First-principles data

[r2SCAN+rVV10] P2 Se6 Sn1 (space group R3, No. 146): average Bader volume of Sn = 17.6 Å³, average Bader volume of P = 15.0 Å³, average Bader volume of Se = 31.1 Å³
[DFT-r2SCAN] Al1 F6 Li1 Sr1 (space group P21/c, No. 14): average Bader volume of Li = 3.1 Å³, average Bader volume of Sr = 16.5 Å³, average Bader volume of Al = 3.0 Å³, average Bader volume of F = 14.1 Å³
[r2SCAN+U] Co1 Cr2 O8 Rb1 (space group P-1, No. 2): average Bader volume of Rb = 27.9 Å³, average Bader volume of Co = 7.0 Å³, average Bader volume of Cr = 7.1 Å³, average Bader volume of O = 15.6 Å³
[DFT-r2SCAN] Au8In (space group I4/mmm): average Bader volume of Au = 18.3 Å³, average Bader volume of In = 14.9 Å³
[DFT-r2SCAN] Al1 Cr1 Ta1 (space group Imma, No. 74): average Bader volume of Ta = 18.1 Å³, average Bader volume of Cr = 17.2 Å³, average Bader volume of Al = 9.9 Å³
[DFT-r2SCAN] B2 Ir3 Pr1 (space group P6/mmm, No. 191): average Bader volume of Pr = 16.9 Å³, average Bader volume of Ir = 17.2 Å³, average Bader volume of B = 7.1 Å³
[r2SCAN+rVV10] Ba2 Cr1 S4 (space group Pnma, No. 62): average Bader volume of Ba = 26.5 Å³, average Bader volume of Cr = 10.2 Å³, average Bader volume of S = 29.8 Å³
[DFT-r2SCAN] Cs1 H1 O1 (space group Pnma, No. 62): average Bader volume of Cs = 34.4 Å³, average Bader volume of O = 18.9 Å³, average Bader volume of H = 2.3 Å³
[r2SCAN+rVV10] C3H19NNa2O12P2 (space group P-1): average Bader volume of Na = 8.4 Å³, average Bader volume of C = 8.0 Å³, average Bader volume of P = 3.5 Å³, average Bader volume of O = 17.2 Å³, average Bader volume of N = 12.8 Å³, average Bader volume of H = 2.7 Å³
[DFT-r2SCAN] Pt5 Zn4 Zr1 (space group P4/mmm, No. 123): average Bader volume of Zr = 13.1 Å³, average Bader volume of Pt = 19.2 Å³, average Bader volume of Zn = 10.0 Å³
[r2SCAN+rVV10] Br1 S3 Tl1 (space group P-1, No. 2): average Bader volume of Tl = 30.9 Å³, average Bader volume of S = 25.4 Å³, average Bader volume of Br = 35.5 Å³
[r2SCAN+rVV10] Be1 Cs1 Pa1 S4 (space group P21/m, No. 11): average Bader volume of Cs = 36.6 Å³, average Bader volume of Be = 1.9 Å³, average Bader volume of Pa = 18.5 Å³, average Bader volume of S = 28.7 Å³